Calculated properties

crystal & symmetry & functional & field gradient Vzz (Ca) [×10²¹ V/m²] & field gradient's asymmetry (Ca) & quadrupole coupling size (Ca) [MHz] & highest NQR line (Ca) [MHz] \\
\hline
CaAl4S7 & Pmn21 & r2SCAN meta-GGA & -0.43 & 0.63 & 0.420 & 0.086 \\